According to PBEsol, PbLa4Ti4O15 (space group No. 165) has a unit cell volume (Z = 2) of 578.4 Å³.
At the GFN1-xTB (tight binding) level, carborundum (space group No. 51) (remark: doubtful: it relaxed to a cell whose proportions differ from the given one's by over 8%) shows a unit cell volume (Z = 2) of 46.13 Å³ and a volume per atom of 11.53 Å³.